crystal	symmetry	method	remark	result
MgCd3Te4	Pm	DFT-PBEsol	-	cell volume V 272.3 Å³; number of atoms in the cell 8
O10Sn3Ti2	P-42_1m	DFT (r2SCAN)	-	cell volume V 342.7 Å³; number of formula units Z 2; volume per atom 11.42 Å³
Al4InP5	I-4	DFT (LDA)	-	cell volume V 419.3 Å³; number of atoms in the cell 20
Na3Ca3ReO8	R-3m	DFT (r2SCAN)	-	cell volume V (hexagonal axes, 45 atoms) 630.9 Å³
RuTi3	Cmcm	DFT (r2SCAN)	-	cell volume V 249.4 Å³; number of atoms in the cell 16; volume per atom 15.59 Å³
Ba3O9Pb2Th	P-3m1	DFT (r2SCAN)	-	cell volume V (15 atoms) 252.9 Å³
GaIn2LuO6	P-6m2	DFT (r2SCAN)	-	cell volume V (10 atoms) 127.7 Å³
PaSiTe	I4/mmm	r2SCAN+rVV10	-	cell volume V (Z = 4) 289.0 Å³
AlAsGa2N4	P-42m	DFT-PBEsol	-	cell volume V (Z = 1) 96.71 Å³
AuSn2	Pnnm	MACE-MPA-0 (machine-learned potential)	doubtful: it relaxed to a cell whose proportions differ from the given one's by over 8%	cell volume V 159.8 Å³; number of atoms in the cell 6
F9LaSc2	Cmmm	PET-MAD-S 1.6 (machine-learned potential)	-	cell volume V 465.0 Å³; number of atoms in the cell 24
stannite Cu2HgSnTe4	-	r2SCAN+SOC	-	cell volume V 483.5 Å³; number of formula units Z 2